DFT results

Calculations on CdTbAs (P-6m2, #187) with PBEsol yield a volume of the unit cell of 67.64 Å³, a number of formula units Z of 1 and a volume per atom of 22.55 Å³.

Calculations on CaBaSe2O6 (R-3, #148) with r2SCAN+D3(BJ) yield a unit cell volume (hexagonal axes, 30 atoms) of 494.8 Å³ and a volume per atom of 16.49 Å³.

With PBEsol, we obtain for Y2RuCoZn (Imm2) a unit cell volume of 183.9 Å³ and a number of atoms in the cell of 10.

Calculations on Al2Au2Nd (P4/nmm, #129) with r2SCAN yield a volume of the conventional unit cell (Z = 2) of 201.7 Å³ and a volume per atom of 20.17 Å³.

With HSEsol, we obtain for Be2CuNaAs2 (P4/nmm, #129) a conventional cell volume of 184.4 Å³, a number of formula units Z of 2 and a volume per atom of 15.37 Å³.

With PET-OMat-S (machine-learned potential), we obtain for GeSnSSe (P4/mmm) a conventional cell volume of 96.32 Å³ and a number of atoms in the cell of 4.

Calculations on In2W2O5 (Immm) with r2SCAN yield a unit-cell volume (Z = 2) of 259.0 Å³ and a volume per atom of 14.39 Å³.

With r2SCAN, we obtain for AuRhCsAs (P4/nmm, #129) a unit cell volume (8 atoms) of 212.1 Å³.

Calculations on GeSb2Se2Te2 (R-3m) with PBEsol yield a conventional cell volume (hexagonal axes, Z = 3) of 546.4 Å³.

Calculations on (CH4)8(CS2) (P1, #1) with r2SCAN+rVV10 yield a unit cell volume (43 atoms) of 429.6 Å³.

Calculations on SnEu2PbTe4 (P4/mmm, #123) with r2SCAN+rVV10 yield a cell volume V (Z = 1) of 272.4 Å³.

Calculations on Cd2InFe3 (P4/mmm, #123) with r2SCAN yield a conventional cell volume of 97.91 Å³, a number of formula units Z of 1 and a volume per atom of 16.32 Å³.

Calculations on Ni2PtCo (P4/mmm) with SOGGA yield a unit cell volume of 46.34 Å³ and a number of atoms in the cell of 4.

With r2SCAN, we obtain for HfSc2YN4 (P2/m, #10) a unit cell volume of 97.36 Å³ and a number of atoms in the cell of 8.

With PBEsol+SOC, we obtain for double perovskite ZnUBa2O6 a unit cell volume (40 atoms) of 580.0 Å³ and a volume per atom of 14.50 Å³.

Calculations on MgZn2-type Mg2Eu with r2SCAN yield a unit-cell volume of 350.2 Å³ and a number of atoms in the cell of 12.